DFT results

Q: What does r²SCAN give for VGaAl2 (I-4m2)?
A: The 400–700 nm absorption cross section per volume of a sphere in water in the small-particle limit is 7.6 μm²/μm³ and the 700–1350 nm absorption cross section per volume of a sphere in water in the small-particle limit is 2.1 μm²/μm³.

Q: What does r²SCAN give for intermetallic La2Cu2In (P4/mbm)?
A: The 400–700 nm absorption cross section per volume of a sphere in water in the small-particle limit is 19 μm²/μm³ and the 700–1350 nm absorption cross section per volume of a sphere in water in the small-particle limit is 6.3 μm²/μm³.